r²SCAN predicts that Li3(SO4)Cl (space group P4/nmm, tetragonal) has a density of 2.53 g/cm^3, a decomposition energy ΔEd (compound minus competing phases) of 20 meV/atom and a cohesive energy Ec of 4.29 eV/atom. r2SCAN+rVV10 predicts that Sc2Rh6C (space group Fm-3m, cubic) has a density of 9.64 g/cm^3, a decomposition energy ΔEd (compound minus competing phases) of -104 meV/atom, a cohesive energy Ec of 6.34 eV/atom and a DOS at EF of 0.55 per eV per atom.